Simulation summary

Formula & Space group & Method & ΔE_hull [meV atom⁻¹] & E_coh [eV per atom] & Electronic density of states at the Fermi level N(E_F) [per eV per atom] & Bare linear specific-heat coefficient γ_b [mJ/(mol K²)] & Density ρ [g/cc] & ΔE_f with SOC [eV per atom] \\
\hline
Au2PtIn & I-4m2 & r²SCAN & 89 & 3.95 & 0.31 & 2.92 & 16.7 & -0.213 \\